DFT results

[r²SCAN+rVV10] AuBO3 in C2/c, no. 15: unit cell volume = 231.2 Å³, number of atoms in the cell = 20, volume per atom = 11.56 Å³
[r²SCAN+rVV10] InTaCl3 in R-3, no. 148: volume of the unit cell (hexagonal axes) = 2290 Å³, number of formula units Z = 18
[SOGGA] SrAg2GaSi in I4mm, no. 107: unit cell volume (Z = 2) = 200.9 Å³, volume per atom = 20.09 Å³
[PBE+D3(BJ)] AuScSSe in Pmm2: conventional cell volume (4 atoms) = 79.33 Å³
[HSE06+D3(BJ)] Al4TeSe2S in Pm, no. 6: unit cell volume = 197.4 Å³, number of formula units Z = 1
[MACE-MPA-0 (machine-learned potential)] TaMoN2 in P-3m1, no. 164: cell volume = 42.09 Å³, number of formula units Z = 1
[r²SCAN+rVV10] HoCuSeS in P3m1, no. 156: unit cell volume = 84.80 Å³, number of formula units Z = 1
[MACE-MPA-0 (machine-learned potential)] CsCd4P2As in P4/mmm: cell volume (8 atoms) = 226.3 Å³, volume per atom = 28.28 Å³
[r2SCAN] PdCu4 in P4_2/m, no. 84: unit-cell volume = 245.1 Å³, number of atoms in the cell = 20
[revPBE] PdPt2 in P-3m1, no. 164: conventional cell volume (Z = 1) = 47.17 Å³
[PBEsol] hexagonal close-packed Lu: volume of the unit cell = 54.87 Å³, number of atoms in the cell = 2
[PBEsol] NiPdAg4 in Pmmm: volume of the conventional unit cell = 91.16 Å³, number of formula units Z = 1, volume per atom = 15.19 Å³